Computed values

With PBEsol, we obtain for GeSi$_5$ in No. 44 a softest optical mode frequency at q = 0 (negative if unstable) of 112.0 cm⁻¹.